First-principles data

the calcium palladium antimonide Ca₂PdSb₂ (C2/m, monoclinic) was studied in r2SCAN+rVV10, where its spectral position of the reflectivity minimum equals 740 nm and its R_min at the reflectivity dip equals 38 %. AgAt₄In (I4̄, tetragonal) ((001) biaxial strain, ε = -0.8%) was studied in r2SCAN+D4, where its one-third of the trace of the high-frequency dielectric tensor equals 5.020 and its n_avg (long-wavelength limit, mean over directions) equals 2.241. LaPt intermetallic (Cmcm, orthorhombic) was studied in r²SCAN, where its bulk modulus equals 90 GPa. Within r2SCAN + SOC, positive charge carriers (holes) in barium yttrium oxide (Cmcm, orthorhombic) is found to have a S at carrier concentration 1e+18 cm⁻³ and T = 900 K of 857 uV/K, a S at carrier concentration 1e+19 cm⁻³ and T = 900 K of 659 uV/K, a S at carrier concentration 1e+20 cm⁻³ and T = 900 K of 461 uV/K and a S at carrier concentration 1e+21 cm⁻³ and T = 900 K of 262 uV/K.